Computed values

* AgCuSb (space group I4/mmm): DFT (r2SCAN) cell volume V (12 atoms) 226.2 Å³
* β-ZrNI: r2SCAN+rVV10 cell volume V (hexagonal axes, Z = 6) 379.1 Å³
* Ag1 Li1 O1 (space group P4/mmm): DFT (r2SCAN) cell volume V (3 atoms) 35.65 Å³
* As2 Pb2 Tl1 (space group R-3m): rev-vdW-DF2 cell volume V (hexagonal axes, 15 atoms) 416.4 Å³
* Cu1 F6 Ga1 (space group R-3): DFT (PBE) cell volume V (hexagonal axes, Z = 3) 289.7 Å³
* H4 K4 Pd1 Pt1 (space group Cmmm): DFT (PBEsol) cell volume V 399.3 Å³, number of atoms in the cell 20, volume per atom 19.97 Å³
* chalcopyrite CuGaS2: r2SCAN+D4 cell volume V 293.6 Å³, number of atoms in the cell 16
* Mn3InGaAl (space group Pm): DFT (PBEsol) cell volume V 83.78 Å³, number of atoms in the cell 6, volume per atom 13.96 Å³
* In2 Se3 (space group Fddd): r2SCAN+rVV10 cell volume V 2071 Å³, number of atoms in the cell 80, volume per atom 25.89 Å³
* Ba1 Pd1 Sr1 Zn1 (space group R3m): rev-vdW-DF2 cell volume V (hexagonal axes) 418.4 Å³, number of formula units Z 3
* Cu1 O8 P3 (space group C2/m): hybrid DFT (HSE06) cell volume V 309.6 Å³, number of formula units Z 2
* CuSnSb (space group F-43m): PET-MAD-S 1.6 (machine-learned potential) cell volume V 276.3 Å³, number of formula units Z 4, volume per atom 23.03 Å³
* SrNd2Se4 (space group I-42d): r2SCAN+rVV10 cell volume V 731.6 Å³, number of formula units Z 4, volume per atom 26.13 Å³
* κ-Al2O3: rigid-ion Morse (force field) cell volume V 347.0 Å³, number of atoms in the cell 40
* Bi2 In3 P2 Tl1 (space group C2): hybrid DFT (HSE06) cell volume V (Z = 2) 508.4 Å³
* Al1 O19 Ta7 (space group C2/m): hybrid DFT (HSE06) cell volume V 1444 Å³, number of atoms in the cell 108
* Mg1 Se1 (space group P6_3/mmc): DFT (r2SCAN) cell volume V 97.84 Å³, number of atoms in the cell 4
* Ge1 Ni2 S4 (space group Fd-3m): r2SCAN+rVV10 cell volume V (Z = 8) 922.7 Å³
* Fe1 Ga1 Rh1 Zr1 (space group F-43m): DFT (r2SCAN) cell volume V 242.1 Å³, number of atoms in the cell 16
* Bi2 Sr1 Zn2 (space group I4/mmm): PET-OMat-S (machine-learned potential) cell volume V 282.2 Å³, number of atoms in the cell 10, volume per atom 28.22 Å³
* Co3 Ir1 (space group P-6m2): MACE-MPA-0 (machine-learned potential) cell volume V 48.42 Å³, number of formula units Z 1
* I3 Mo1 (space group Pmmn): r2SCAN+D4 cell volume V 593.0 Å³, number of formula units Z 4
* Hf1 O4 Zr1 (space group Cmmm): DFT (PBEsol) cell volume V (12 atoms) 150.4 Å³, volume per atom 12.53 Å³
* Cd2 Hg2 S1 Se2 Te1 (space group Amm2): Stillinger-Weber (force field) cell volume V (16 atoms) 455.9 Å³
* Co4 Fe1 Ni4 (space group I4/mmm): PET-OMat-S (machine-learned potential) cell volume V 195.9 Å³, number of atoms in the cell 18
* Al3 In1 P4 (space group Amm2): DFT (PBEsol) cell volume V 344.8 Å³, number of formula units Z 2, volume per atom 21.55 Å³
* Zr2FeOs3 (space group R-3m): DFT (PBE) cell volume V (hexagonal axes) 293.9 Å³, number of formula units Z 3
* Ti1 W1 (space group P4/nmm): hybrid DFT (HSE06) cell volume V 65.24 Å³, number of atoms in the cell 4
* Ba1 F1 Sb1 Se2 (space group P2_1/c): SevenNet-0+D3(BJ) (machine-learned potential) cell volume V 529.1 Å³, number of atoms in the cell 20
* P1 W1 (space group I4_1md): BLYP cell volume V 123.7 Å³, number of atoms in the cell 8
* Al2 As1 P1 (space group C2): PET-MAD-S 1.6 (machine-learned potential) cell volume V (24 atoms) 520.7 Å³
* Al3 Ir5 (space group Cmmm): DFT (PBEsol) cell volume V (16 atoms) 220.2 Å³